First-principles data

According to HSE06+SOC, holes in the valence band of Be1 S2 Zn1 (I$\bar{4}$2d, No. 122) has a Seebeck coefficient (1e+18 cm⁻³ doping, 900 K) of 739 μV/K, a Seebeck coefficient (1e+19 cm⁻³ doping, 900 K) of 541 μV/K, a Seebeck coefficient (1e+20 cm⁻³ doping, 900 K) of 345 μV/K and a Seebeck coefficient (1e+21 cm⁻³ doping, 900 K) of 165 μV/K.
According to r²SCAN, the (10$\bar{1}$4) ordered Sr$_{0.5}$Ca$_{0.5}$S surface (R$\bar{3}$m, No. 166) has a surface energy γ of 0.48 J m⁻².
According to LAK, ordered Hf$_{0.25}$Zr$_{0.25}$Ti$_{0.5}$Si$_2$ (Pm, No. 6) (+1.6% (100) biaxial strain) has a density of states within about 0.4 eV of the Fermi energy of 0.259 states/eV per atom.
At the r²SCAN level, the (101) surface of AgCd2AlS4 (I-42m) shows a surface energy γ of 0.50 J m⁻².
At the r²SCAN+rVV10 level, Ge3 S2 Se1 Te3 (R3, No. 146) shows an E$_{form}$ of -0.04 eV atom⁻¹.
According to vdW-DF2, Cu3 Li1 S4 Ti1 (P$\bar{4}$3m, No. 215) has an E$_{form}$ of -0.94 eV atom⁻¹.
At the Meep, on r²SCAN with the gap of HSE06 level, Sr$_3$Y(BO$_3$)$_3$ (BOYS) (R$\bar{3}$, No. 148) shows a metalens zone efficiency at 365 nm of 31.5 %.
At the r²SCAN+U level, BaFeSi4O10 (P4/ncc) shows an effective mass of holes in the a–b plane of 42 mₑ.
At the r²SCAN level, TbRu2P2 (I4/mmm) shows a shear modulus of 108 GPa, a Young's modulus E of 269 GPa, a ν of 0.24, a theoretical density of 9.02 g/cm^3, an inverse volume compressibility of 169 GPa and a universal elastic anisotropy index of 0.29.
According to r²SCAN, Co4 Cu1 (I4/m, No. 87) has a maximum ρλ over the transport axes of 8.21 ×10⁻¹⁶ Ω m² and a current spin polarisation P of 65 %.
According to r²SCAN+rVV10, Bi2 Ge2 Mg1 (P1, No. 1) has a net magnetization of 0.00 μB per atom.
At the r²SCAN level, Pt7 Ti1 (I4/mmm, No. 139) shows a bulk modulus B of 260 GPa.